Calculated properties

We ran r2SCAN with HSE06 band edges on Cr at the vanadium position in tetragonal scheelite BiVO4 and found that its transition level above valence band (0/-1) is 2.02 eV and its transition level below conduction band (0/-1) is 1.27 eV.
When Ge on the Mg site in clinopyroxene MgGeO3 (4e site (0, 0.09, 0.25)) is calculated with DD-RSH-CAM (remark: further charges may be stable), the transition level above valence band (+2/0) is 4.82 eV and the transition level below conduction band (+2/0) is 1.81 eV.
We ran r2SCAN with HSE06 band edges on interstitial Mg in high-temperature clinoenstatite (MgSiO3) (C2/c) (remark: further charges may be stable) and found that its transition level above valence band (+2/0) is 6.30 eV and its transition level below conduction band (+2/0) is 0.28 eV.
We ran hybrid DFT (HSE06) on a defect pair of Al at the Zn position and Al at the Zn position in zinc-blende ZnS (F-43m) and found that its transition level above valence band (+2/0) is 3.02 eV and its transition level below conduction band (+2/0) is 0.36 eV.
We ran r2SCAN with HSE06 band edges on Be at the B position in RbNa2BO3 (Pmmn) (remark: further charges may be stable) and found that its transition level above valence band (0/-1) is 2.22 eV and its transition level below conduction band (0/-1) is 2.63 eV.
When a missing Sb atom in ZnSiSb2 (I-42d) is calculated with DD-RSH-CAM, the transition level above valence band (-1/-2) is 0.87 eV and the transition level below conduction band (-1/-2) is 0.22 eV.
We ran DFT (r2SCAN) on a defect pair of C at the N position and Zn at the Al position in AlN and found that its transition level above valence band (0/-1) is 1.01 eV and its transition level above valence band (-1/-2) is 2.48 eV.
We ran hybrid DFT (HSE06) on Al at the Si position in BaBe2Si2O7 (Pmn21) and found that its transition level above valence band (+1/0) is 0.70 eV, its transition level below conduction band (+1/0) is 6.93 eV, its transition level above valence band (0/-1) is 1.35 eV and its transition level below conduction band (0/-1) is 6.29 eV.
We ran r2SCAN+rVV10 with HSE06 band edges on N at the O position in Sr4As2O (I4/mmm) (remark: further charges may be stable) and found that its transition level above valence band (0/-1) is 0.45 eV and its transition level below conduction band (0/-1) is 1.38 eV.
We ran r2SCAN+rVV10 with HSE06 band edges on an interstitial H atom in Sb2S6O21 (P-1) and found that its transition level above valence band (+1/-1) is 2.79 eV and its transition level below conduction band (+1/-1) is 3.19 eV.
We ran r2SCAN+rVV10 with HSE06 band edges on Se on P's site in orthorhombic SiP2 (Pbam) (site 4h at 0.04 0.88 0.5) and found that its transition level above valence band (+1/0) is 1.82 eV and its transition level below conduction band (+1/0) is 0.05 eV.
When N at the O position in NaPbB5O9 (P21/c) (4e site (0.43, 0.63, 0.73)) is calculated with r2SCAN with HSE06 band edges, the transition level above valence band (0/-1) is 1.64 eV and the transition level below conduction band (0/-1) is 4.31 eV.